* hexagonal vanadium molybdenum nitride VMo3N4 (space group P-6m2): GGA-PBEsol formation energy from the elements -0.73 eV/atom
* orthorhombic manganese cobalt boride MnCoB4 (space group Pmm2), (1 1 0) surface, 7.1 Å film: r²SCAN density of electronic states g(E) within roughly 0.2 eV on either side of the Fermi level 0.369 states/eV per atom
* trigonal zirconium titanium vanadium nitride ZrTiVN3 (space group P3m1), -1% biaxial strain in the (11-20) plane: MACE-MPA-0 (machine-learned potential) mean atomic volume 10.0 Å3/atom
* triclinic MgZn(SeCN)4 (space group P-1): r²SCAN theoretical VBM–CBM gap 3.33 eV
* WC-type NbN (space group P-6m2): r²SCAN frequency of the lowest Γ-point optical mode (negative values denote imaginary frequencies) 520.0 cm^-1
* orthorhombic gadolinium cobalt germanide GdCoGe (space group Pnma): r²SCAN mean atomic volume 18.0 Å3/atom
* aluminum nitride AlN, -0.75% uniaxial strain along [11-20]: HSE theoretical VBM–CBM gap 5.60 eV; vs observed: unstrained AlN (adamantine, P63mc): band gap 6.2 eV (300 K)
* K2TeI2Cl4 (space group C2/m): r²SCAN electronic contribution to the dielectric constant 3.73
* tetragonal lanthanum palladium silicide LaPdSi (space group P4/nmm): r²SCAN net magnetization 0.00 μB/atom
* orthorhombic sodium vanadium tungsten oxide NaVWO6 (space group Ima2): r²SCAN ρ_calc 4.56 g/cm^3, energy relative to the most stable decomposition products 68 meV per atom, E_coh 5.77 eV/atom
* orthorhombic hafnium platinum silicide HfPtSi2 (space group Pmc21): LDA density of electronic states g(E) within roughly 0.2 eV on either side of the Fermi level 0.472 states/eV per atom
* 1T-ZrTe2 (space group P-3m1): r²SCAN+rVV10, for the best-conducting or the mean polarisation lowest plasmon energy for the most conductive or the average polarisation 17.05 eV
* Ce2AlB9 (space group Cmmm): r²SCAN mean atomic volume 11.7 Å3/atom
* B2 TiRu (space group Pm-3m), at 4.5 GPa: GGA-PBEsol density of electronic states g(E) within roughly 0.2 eV on either side of the Fermi level 0.252 states/eV per atom, average electron speed at the Fermi level 7.502 10⁵ m/s, direction-averaged ωp 5.120 eV, ⟨ρλ⟩ (orientational average) 13.93 10⁻¹⁶ Ω m²
* trigonal cesium copper antimonide Cs2CuSb (space group P3121): HSEsol mean atomic volume 39.9 Å3/atom
* brucite MgH2O2 (space group P-3m1), sheet, 3 layers: PBEsol+D3 energy of cleavage 1.13 J/m2
* Li3HSe (space group Pm-3m): G0W0 with the Bethe-Salpeter equation (from r²SCAN) lowest zero-momentum exciton energy EX (G0W0/BSE) 5.52 eV, theoretical exciton binding energy included in the optical gap 0.49 eV
* Tl4MoO5 (space group P63): r²SCAN ρ_calc 6.32 g/cm^3, E_coh 4.12 eV/atom
* tetragonal lutetium cobalt silicide LuCo2Si2 (space group I4/mmm): phonons alone in PBEsol, at 300 K electron λ_mfp(300 K) 10.9 nm
* CaNiAu2 (space group Cmcm): r²SCAN ρ_calc 11.06 g/cm^3, energy relative to the most stable decomposition products 132 meV per atom, E_coh 3.84 eV/atom, DOS at the Fermi level 0.50 per eV per atom
* cinnabar (HgS) (space group P3221): r²SCAN hole density-of-states effective mass 4.871 mₑ, VB1–VB2 splitting at the VBM 0.10 eV
* tetragonal cobalt fluoride CoF2 (space group P42/mnm), neutral vacancy on the fluorine sublattice, under -1.6% of biaxial strain in the (001) plane, 24-atom cell: PW91 net μ_spin per cell 23 Bohr magnetons, highest spin moment of any atom 2.673 Bohr magnetons
* monoclinic Sn2S3Se (space group Cm), two-dimensional structure, 2 layers: PET-OMAD-S+D3(BJ) (machine-learned potential) energy of cleavage 0.54 J/m2
* cubic Co (space group Fm-3m), (1 1 1) surface, 8.1 Å film: revPBE density of electronic states g(E) within roughly 0.2 eV on either side of the Fermi level 0.821 states/eV per atom, spin polarisation in the vicinity of the Fermi level -63.31 %, highest spin moment of any atom 1.825 Bohr magnetons